Calculated properties

1. orthorhombic Bi5Nb3O15 in Pnc2, no. 30: r²SCAN+rVV10 (remark: has imaginary modes; without LO-TO splitting) highest zone-center phonon 925 cm-1
2. Ba4ZnGa in P4/mmm: r²SCAN+rVV10 states at the Fermi level per eV per atom of its element (Ba 5d) 0.59, states at the Fermi level per eV per atom of its element (Zn 3d) 0.006, states at the Fermi level per eV per atom of its element (Ga 4s) 0.035, states at the Fermi level per eV per atom of its element (Ga 4p) 0.64
3. monoclinic B2Cl3I3 in Pm, no. 6, under 3 GPa: G0W0+BSE binding energy of the lowest direct exciton 1.442 eV, energy of the lowest bright exciton 4.531 eV, refractive index at 589 nm with excitons 1.955
4. orthorhombic Zr3PdPt2Zn2Al in Amm2, no. 38: DFT-r2SCAN mean Bader charge (Zr) 1.73 e, mean Bader charge (Pd) -1.83 e, mean Bader charge (Pt) -2.32 e, mean Bader charge (Zn) -0.10 e, mean Bader charge (Al) 1.48 e
5. orthorhombic Sr3IrGe3 in Cmcm, no. 63: DFT-r2SCAN plasma frequency 2.55 eV, rms Fermi velocity 3.72 ×10⁵ m/s, resistivity times mean free path 29.7 ×10⁻¹⁶ Ω m², lowest plasma frequency 1.24 eV, highest plasma frequency 3.85 eV, resistivity times mean free path along best axis 13.9 ×10⁻¹⁶ Ω m²
6. orthorhombic Sc3GaS2 in Immm, no. 71: DFT-r2SCAN states at the Fermi level 0.19 per eV per atom
7. tetragonal SrAu2Al2 in P4/nmm, no. 129: DFT-r2SCAN (remark: metallic, and in good metals electrons carry most of the heat) electronic thermal conductivity by Wiedemann Franz at 300 K 30 W/(m K), bulk over shear modulus 2.74, longitudinal sound speed 3.82 km/s, transverse sound speed 1.89 km/s, mean sound speed 2.13 km/s, Debye temperature 229 K, minimum lattice thermal conductivity 0.55 W/(m K)
8. orthorhombic CaTaNb2O8 in Cmmm, no. 65: DFT-r2SCAN colour CIELAB (L*) 45, colour CIELAB (a*) -2, colour CIELAB (b*) -6, colour CIELAB (C*) 6
9. BaSr8As6 in R-3: r²SCAN+rVV10 elastic constant (C15) 7.5 GPa
10. largely disordered Ta3Ca on amorphous ZrO2 with 2 O/nm² between them: DFT-r2SCAN (remark: a learned potential made the glass) work function of the parted electrode 3.476 eV, unrelaxed work of separation 4.658 J/m²
11. trigonal ZrCu2P2 in P-3m1, no. 164: DFT-r2SCAN vibrational free energy (50 K) 39 meV/atom, vibrational free energy (100 K) 37 meV/atom, vibrational free energy (200 K) 22 meV/atom, vibrational free energy (298 K) -4 meV/atom, vibrational free energy (600 K) -122 meV/atom, vibrational free energy (1000 K) -337 meV/atom
12. Cu2MgSiTe3S in Cm, Mg vacancy, in the growth that favours it most: r²SCAN+rVV10 with HSE06 band edges (remark: further charges may be stable) formation energy with Fermi level at valence band top (charge -1) 1.50 eV, formation energy with Fermi level at valence band top (charge -2) 1.82 eV
13. cubic ScNi in Pm-3m, no. 221: DFT-r2SCAN resistivity at 300 K 8.4 μΩ cm
14. triclinic ScPSe2S2 in P-1, no. 2, T/K = 600: r²SCAN+rVV10 cubic forces at classical thermal displacements percent of harmonic 24, four phonon percent of heat carrying phonons scattering 11, tunnelling percent of conductivity 16
15. tetragonal Sr2LaPt in P4/nmm, no. 129: DFT-r2SCAN mean Bader basin volume (Sr) 51.4 Å³, mean Bader basin volume (La) 25.6 Å³, mean Bader basin volume (Pt) 37.7 Å³
16. IrCu2 in P-62m: DFT-PBEsol lowest optical phonon at the zone centre (negative if imaginary) -30.08 cm⁻¹